crystal & space group & method & EFG tensor eigenvalue Vzz for F [×10²¹ V/m²] & F quadrupolar asymmetry parameter ηQ \\
\hline
trigonal SrCaMgF6 & P-31c, no. 163 & r2SCAN & 2.34 & 0.98 \\